Computed values

Task: estimate the HSE06 + spin-orbit coupling result for monoclinic strontium tin bismuth phosphide (Sr2SnBiP) (P21/m).
Answer: Seebeck coefficient at zero doping and T = 300 K -397 uV/K, Seebeck coefficient at zero doping and T = 600 K -273 uV/K and Seebeck coefficient at zero doping and T = 900 K -216 uV/K

Q: What does HSE06 + spin-orbit coupling give for hexagonal lithium copper arsenide (Li2CuAs) (P63/mmc)?
A: The Seebeck coefficient at zero doping and T = 300 K is 29 uV/K, the Seebeck coefficient at zero doping and T = 600 K is 42 uV/K and the Seebeck coefficient at zero doping and T = 900 K is 45 uV/K.

Task: estimate the r²SCAN + spin-orbit coupling result for orthorhombic tantalum nickel telluride (TaNiTe5) (Cmcm) (remark: The undoped crystal's own electrons and holes change the coefficient by 10 μV/K or more up to 10²¹ per cm³ at 300 K, up to 10²¹ at 600 K and up to 10²¹ at 900 K, and the second set's often at heavier doping and lower temperature too. Those values, of which some even have their sign reversed, hang on the overlap, and on giving electrons and holes the same relaxation time. r2SCAN can close a real gap. HSE06 gives these bands no gap).
Answer: Seebeck coefficient at zero doping and T = 300 K -1 uV/K, Seebeck coefficient at zero doping and T = 600 K -2 uV/K and Seebeck coefficient at zero doping and T = 900 K -4 uV/K

Task: estimate the r²SCAN + spin-orbit coupling result for hexagonal potassium tin antimonide (KSnSb) (P63mc) (remark: The undoped crystal's own electrons and holes change the coefficient by 10 μV/K or more up to 10¹⁸ per cm³ at 600 K and up to 10¹⁹ at 900 K, and the second set's often at heavier doping and lower temperature too. Those values, of which some even have their sign reversed, hang on the gap, and on giving electrons and holes the same relaxation time. r2SCAN usually makes a gap too narrow. HSE06 gives these bands a gap of 0.64 eV).
Answer: Seebeck coefficient S_a of the undoped material at 300 K -648 uV/K, Seebeck coefficient S_a of the undoped material at 600 K -436 uV/K, Seebeck coefficient S_a of the undoped material at 900 K -353 uV/K, undoped c-axis Seebeck coefficient at 300 K 538 uV/K, undoped c-axis Seebeck coefficient at 600 K 274 uV/K and undoped c-axis Seebeck coefficient at 900 K 189 uV/K

Q: What does r²SCAN + spin-orbit coupling give for orthorhombic CuGeIrS4 (Imma) (remark: The undoped crystal's own electrons and holes change the coefficient by 10 μV/K or more up to 10¹⁹ per cm³ at 900 K, and the second set's often at heavier doping and lower temperature too. Those values, of which some even have their sign reversed, hang on the gap, and on giving electrons and holes the same relaxation time. r2SCAN usually makes a gap too narrow. HSE06 gives these bands a gap of 1.37 eV)?
A: The Seebeck coefficient at zero doping and T = 600 K is -201 uV/K and the Seebeck coefficient at zero doping and T = 900 K is -218 uV/K.

Task: estimate the r²SCAN + spin-orbit coupling result for tetragonal lead palladium fluoride (PbPdF4) (I4/mcm) (remark: The undoped crystal's own electrons and holes change the coefficient by 10 μV/K or more up to 10¹⁹ per cm³ at 900 K, and the second set's often at heavier doping and lower temperature too. Those values, of which some even have their sign reversed, hang on the gap, and on giving electrons and holes the same relaxation time. r2SCAN usually makes a gap too narrow. HSE06 gives these bands a gap of 2.87 eV; The holes are so heavy that they may hop rather than move in bands, which the calculation assumes).
Answer: Seebeck coefficient at zero doping and T = 900 K -703 uV/K

Q: What does HSE06 + spin-orbit coupling give for RbAuI3 (C2/m)?
A: The Seebeck coefficient at zero doping and T = 600 K is -229 uV/K and the Seebeck coefficient at zero doping and T = 900 K is -188 uV/K.

Q: What does r²SCAN + spin-orbit coupling give for monoclinic mercury tin sulfide (HgSnS) (P21/m) (remark: The undoped crystal's own electrons and holes change the coefficient by 10 μV/K or more up to 10²⁰ per cm³ at 300 K, up to 10²⁰ at 600 K and up to 10²⁰ at 900 K, and the second set's often at heavier doping and lower temperature too. Those values hang on the overlap, and on giving electrons and holes the same relaxation time. r2SCAN can close a real gap. HSE06 gives these bands no gap)?
A: The Seebeck coefficient at zero doping and T = 300 K is 49 uV/K, the Seebeck coefficient at zero doping and T = 600 K is 48 uV/K and the Seebeck coefficient at zero doping and T = 900 K is 27 uV/K.

Task: estimate the HSE06 + spin-orbit coupling result for YCuZnAs2 (P3m1).
Answer: Seebeck coefficient at zero doping and T = 300 K 133 uV/K, Seebeck coefficient at zero doping and T = 600 K 50 uV/K and Seebeck coefficient at zero doping and T = 900 K 30 uV/K

Task: estimate the r²SCAN + spin-orbit coupling result for Sc2Te3 (R-3) (remark: The undoped crystal's own electrons and holes change the coefficient by 10 μV/K or more up to 10¹⁸ per cm³ at 300 K, up to 10¹⁹ at 600 K and up to 10²⁰ at 900 K, and the second set's often at heavier doping and lower temperature too. Those values hang on the gap, and on giving electrons and holes the same relaxation time. r2SCAN usually makes a gap too narrow. HSE06 gives these bands a gap of 0.56 eV).
Answer: Seebeck coefficient at zero doping and T = 300 K 188 uV/K, Seebeck coefficient at zero doping and T = 600 K 118 uV/K and Seebeck coefficient at zero doping and T = 900 K 101 uV/K

Q: What does HSE06 + spin-orbit coupling give for monoclinic hafnium nitride (Hf3N4) (C2/m)?
A: The Seebeck coefficient at zero doping and T = 900 K is -219 uV/K.

Task: estimate the HSE06 + spin-orbit coupling result for monoclinic GeIrTe (P21/c).
Answer: Seebeck coefficient at zero doping and T = 600 K 372 uV/K and Seebeck coefficient at zero doping and T = 900 K 251 uV/K

Q: What does r²SCAN + spin-orbit coupling give for monoclinic silver mercury indium sulfide (AgHg2InS4) (Cm) (remark: The undoped crystal's own electrons and holes change the coefficient by 10 μV/K or more up to 10¹⁹ per cm³ at 300 K, up to 10²⁰ at 600 K and up to 10²⁰ at 900 K, and the second set's often at heavier doping and lower temperature too. Those values, of which some even have their sign reversed, hang on the gap, and on giving electrons and holes the same relaxation time. r2SCAN usually makes a gap too narrow. HSE06 gives these bands a gap of 0.68 eV)?
A: The Seebeck coefficient at zero doping and T = 300 K is -97 uV/K, the Seebeck coefficient at zero doping and T = 600 K is -79 uV/K and the Seebeck coefficient at zero doping and T = 900 K is -75 uV/K.

Task: estimate the HSE06 + spin-orbit coupling result for orthorhombic barium lanthanum copper selenide (BaLaCuSe3) (Cmcm).
Answer: Seebeck coefficient S_a of the undoped material at 900 K -585 uV/K, intrinsic Seebeck coefficient along the b axis at 900 K -340 uV/K and undoped c-axis Seebeck coefficient at 900 K -280 uV/K

Task: estimate the r²SCAN + spin-orbit coupling result for orthorhombic barium aluminum silicide (BaAl2Si2) (Pnma) (remark: The undoped crystal's own electrons and holes change the coefficient by 10 μV/K or more up to 10²⁰ per cm³ at 300 K, up to 10²⁰ at 600 K and up to 10²¹ at 900 K, and the second set's often at heavier doping and lower temperature too. Those values, of which some even have their sign reversed, hang on the overlap, and on giving electrons and holes the same relaxation time. r2SCAN can close a real gap. HSE06 gives these bands no gap).
Answer: Seebeck coefficient at zero doping and T = 300 K 4 uV/K, Seebeck coefficient at zero doping and T = 600 K -9 uV/K and Seebeck coefficient at zero doping and T = 900 K -14 uV/K

Task: estimate the HSE06 + spin-orbit coupling result for tetragonal copper molybdenum selenide (Cu2MoSe4) (I-42m).
Answer: Seebeck coefficient S_a of the undoped material at 900 K 394 uV/K and undoped c-axis Seebeck coefficient at 900 K 247 uV/K